Calculated properties

r²SCAN predicts that chalcopyrite BeSiAs2 in I-42d has a unit cell volume of 303.4 Å³ and a number of formula units Z of 4.